Computed values

compound	symmetry	method	remark	result
C6H9N3S2	P21	rVV10	doubtful	cell volume V (Z = 2) 461.5 Å³
SnGeSi4	P3m1, no. 156	DFT (PBE)	-	cell volume V (6 atoms) 140.0 Å³
Ga4PAs2Sb	I-42m, no. 121	DFT (PBEsol)	-	cell volume V 372.8 Å³; number of formula units Z 2
AlInNi2Pt2Ti2	P-4m2, no. 115	DFT (PBEsol)	-	cell volume V (8 atoms) 115.6 Å³
GaIn4P5	Imm2, no. 44	PET-MAD-S 1.6 (machine-learned potential)	-	cell volume V 490.9 Å³; number of formula units Z 2
AlCr3N2	P6_3/mmc, no. 194	r2SCAN meta-GGA	-	cell volume V 129.6 Å³; number of formula units Z 2
AuSnF6	P-1	r2SCAN+rVV10	-	cell volume V (Z = 1) 114.2 Å³
AlGaO3	R3m, no. 160	r2SCAN meta-GGA	-	cell volume V (hexagonal axes, 15 atoms) 142.5 Å³; volume per atom 9.500 Å³